Task: estimate the DFT-r2SCAN result for SnCuYSe3 (space group Cmcm, No. 63).
Answer: energy above hull 47 meV/atom, cohesive energy 4.21 eV/atom, density 5.92 g/cm³ and formation energy with spin-orbit coupling -1.066 eV/atom